Within HSE06 hybrid DFT, Ag1 Al1 F6 Zn1 (space group P-31c, no. 163) is found to have a computed minimum direct band gap of 4.65 eV and a computed band gap with SOC of 4.57 eV.
Within HSE06 hybrid DFT, BaCe2ZnP4 (space group Cmcm) is found to have a computed minimum direct band gap of 0.99 eV and a computed band gap with SOC of 0.91 eV.
Within HSE06 hybrid DFT, N4 Pr2 W1 (space group Fddd, no. 70) (remark: 4f levels left out) is found to have a computed minimum direct band gap of 2.33 eV, a computed band gap with SOC of 2.15 eV and a computed lowest direct bandgap including spin-orbit interaction of 2.30 eV.
Within HSE06 hybrid DFT, Ca2 Cu2 Ga1 La1 O7 (space group Ima2, no. 46) is found to have a computed minimum direct band gap of 3.01 eV.
Ba2 Hf1 O6 Ti1 (space group P4mm, no. 99) was studied in HSE06 hybrid DFT, where its computed minimum direct band gap equals 4.14 eV, its computed band gap with SOC equals 4.10 eV, its ρ equals 7.22 g/cc and its formation energy with respect to competing phases equals 1 meV per atom. In the lab, BaHf0.5Ti0.5O3 (alloy, amorphous) shows an optical gap of 4.6 eV (film, direct allowed transition fit, spectroscopic ellipsometry).
Within r2SCAN+U+rVV10, alpha-quartz GeO2 (space group P3121) is found to have a computed minimum direct band gap of 4.24 eV. Measurements on it find a band gap of 6.6 eV (hexagonal, quartz type).
Within HSE06 hybrid DFT, Ba(OH)2·H2O (space group Pmc21, no. 26) is found to have a computed minimum direct band gap of 6.21 eV and a computed band gap with SOC of 6.14 eV.
Within HSE06 hybrid DFT, α-SnS (space group Pnma) is found to have a computed minimum direct band gap of 1.32 eV and a computed band gap with SOC of 1.10 eV. Experiment gives it a smallest direct gap of 1.3 eV (orthorhombic) and a band gap of 1.09 eV (Pnma).
Within HSE06 hybrid DFT, Be1 O2 Zn1 (space group I-42d, no. 122) is found to have a computed minimum direct band gap of 4.60 eV.
Fr1 Li1 Po1 (space group P4/nmm, no. 129) was studied in HSE06 hybrid DFT, where its computed minimum direct band gap equals 1.97 eV, its computed band gap with SOC equals 1.06 eV and its computed lowest direct bandgap including spin-orbit interaction equals 1.20 eV.
As1 Sb1 Si1 Zn1 (space group Cc, no. 9) was studied in HSE06 hybrid DFT, where its computed minimum direct band gap equals 1.54 eV, its computed band gap with SOC equals 1.34 eV, its ρ equals 4.92 g/cc and its formation energy with respect to competing phases equals 42 meV per atom.
Within HSE06 hybrid DFT, CoGeAsO6 (space group C2/c) is found to have a computed minimum direct band gap of 2.21 eV.
Within HSE06 hybrid DFT, cubic perovskite CsHgF3 (space group Pm-3m) is found to have a computed minimum direct band gap of 4.85 eV, a computed band gap with SOC of 2.32 eV and a computed lowest direct bandgap including spin-orbit interaction of 4.77 eV.
Within HSE06 hybrid DFT, Ge1 Mo1 O6 Zr1 (space group P42nm, no. 102) is found to have a computed minimum direct band gap of 1.81 eV.
Mo2 O9 Sr3 Ti1 (space group C2, no. 5) was studied in HSE06 hybrid DFT, where its computed minimum direct band gap equals 1.33 eV.
Tl3Tm2ScS6 (space group C2/m) was studied in HSE06 hybrid DFT (remark: 4f levels left out), where its computed minimum direct band gap equals 2.36 eV, its computed band gap with SOC equals 1.57 eV and its computed lowest direct bandgap including spin-orbit interaction equals 2.16 eV.